Task: estimate the DFT (r2SCAN) result for Ca4Au3Ge (Pmm2).
Answer: energy above hull 41 meV/atom, cohesive energy 3.60 eV/atom, states at Fermi level 0.48 per eV per atom, unenhanced Sommerfeld coefficient 9.04 mJ/(mol K²), density 6.83 g/cm³ and formation energy with spin-orbit coupling -0.792 eV/atom

Q: What does DFT (r2SCAN) give for SrY3Rh8 (R3m, #160)?
A: The energy above hull is 2 meV/atom, the cohesive energy is 5.45 eV/atom, the states at Fermi level is 0.54 per eV per atom, the unenhanced Sommerfeld coefficient is 15.4 mJ/(mol K²) and the density is 9.12 g/cm³.

Q: What does DFT (r2SCAN) give for BaRh6SiSb3 (P-6m2, #187)?
A: The energy above hull is 44 meV/atom, the cohesive energy is 4.91 eV/atom, the states at Fermi level is 0.36 per eV per atom, the unenhanced Sommerfeld coefficient is 9.5 mJ/(mol K²), the density is 9.73 g/cm³ and the formation energy with spin-orbit coupling is -0.635 eV/atom.

Q: What does DFT (r2SCAN) give for Ta6MnAl6 (R-3m, #166)?
A: The energy above hull is 8 meV/atom, the cohesive energy is 5.91 eV/atom, the states at Fermi level is 0.37 per eV per atom, the unenhanced Sommerfeld coefficient is 11.2 mJ/(mol K²), the density is 10.46 g/cm³ and the formation energy with spin-orbit coupling is -0.336 eV/atom.

Q: What does DFT (r2SCAN) give for MoNi2Pd (P4/mmm, #123)?
A: The energy above hull is 85 meV/atom, the cohesive energy is 4.74 eV/atom, the states at Fermi level is 0.94 per eV per atom, the unenhanced Sommerfeld coefficient is 8.88 mJ/(mol K²) and the density is 10.36 g/cm³.

Task: estimate the DFT (r2SCAN) result for Y6AlSi2 (Immm, #71).
Answer: energy above hull 6 meV/atom, cohesive energy 4.75 eV/atom, states at Fermi level 0.61 per eV per atom, unenhanced Sommerfeld coefficient 13.05 mJ/(mol K²) and density 4.36 g/cm³

Q: What does DFT (r2SCAN) give for BaPd4Ga6 (P-6m2, #187)?
A: The energy above hull is 56 meV/atom, the cohesive energy is 3.81 eV/atom, the states at Fermi level is 0.31 per eV per atom, the unenhanced Sommerfeld coefficient is 8.0 mJ/(mol K²) and the density is 8.28 g/cm³.

Q: What does DFT (r2SCAN) give for Ba5In (P4/mmm, #123)?
A: The energy above hull is 24 meV/atom, the cohesive energy is 2.31 eV/atom, the states at Fermi level is 0.46 per eV per atom, the unenhanced Sommerfeld coefficient is 6.54 mJ/(mol K²) and the density is 3.82 g/cm³.

Q: What does DFT (r2SCAN) give for Li4PdSn (Cmcm, #63)?
A: The energy above hull is 3 meV/atom, the cohesive energy is 2.72 eV/atom, the states at Fermi level is 0.25 per eV per atom, the unenhanced Sommerfeld coefficient is 3.60 mJ/(mol K²), the density is 4.41 g/cm³ and the formation energy with spin-orbit coupling is -0.446 eV/atom.

Task: estimate the r2SCAN+rVV10 result for Rb3CaCe3Se8 (R-3m, #166).
Answer: energy above hull 55 meV/atom, cohesive energy 4.51 eV/atom, states at Fermi level 0.98 per eV per atom, unenhanced Sommerfeld coefficient 34.6 mJ/(mol K²) and density 4.49 g/cm³

Q: What does DFT (r2SCAN) give for Pd5AuSb (P4/mmm, #123)?
A: The energy above hull is 37 meV/atom, the cohesive energy is 4.04 eV/atom, the states at Fermi level is 0.43 per eV per atom, the unenhanced Sommerfeld coefficient is 7.14 mJ/(mol K²), the density is 11.85 g/cm³ and the formation energy with spin-orbit coupling is -0.253 eV/atom.

Task: estimate the DFT (r2SCAN) result for CrZr2Se4 (C2/m, #12).
Answer: energy above hull 12 meV/atom, cohesive energy 4.91 eV/atom, states at Fermi level 0.34 per eV per atom, unenhanced Sommerfeld coefficient 5.67 mJ/(mol K²) and density 5.89 g/cm³

Q: What does DFT (r2SCAN) give for LaAuSi2 (Cmcm, #63)?
A: The energy above hull is 50 meV/atom, the cohesive energy is 4.86 eV/atom, the states at Fermi level is 0.28 per eV per atom, the unenhanced Sommerfeld coefficient is 2.60 mJ/(mol K²), the density is 7.88 g/cm³ and the formation energy with spin-orbit coupling is -0.718 eV/atom.

Q: What does DFT (r2SCAN) give for Mg2Ag7InSb2 (Cmmm)?
A: The energy above hull is 101 meV/atom, the cohesive energy is 2.66 eV/atom, the states at Fermi level is 0.20 per eV per atom, the unenhanced Sommerfeld coefficient is 5.6 mJ/(mol K²), the density is 8.07 g/cm³ and the formation energy with spin-orbit coupling is -0.077 eV/atom.

Q: What does r2SCAN+rVV10 give for SrBi (C2/m, #12)?
A: The energy above hull is 75 meV/atom, the cohesive energy is 3.19 eV/atom, the states at Fermi level is 0.21 per eV per atom, the unenhanced Sommerfeld coefficient is 0.98 mJ/(mol K²), the density is 6.74 g/cm³ and the formation energy with spin-orbit coupling is -0.944 eV/atom.

Q: What does r2SCAN+rVV10 give for Ba6As2I3Cl (C2/m, #12)?
A: The energy above hull is 6 meV/atom, the cohesive energy is 3.91 eV/atom, the states at Fermi level is 0.39 per eV per atom, the unenhanced Sommerfeld coefficient is 11.0 mJ/(mol K²), the density is 4.92 g/cm³ and the formation energy with spin-orbit coupling is -1.813 eV/atom.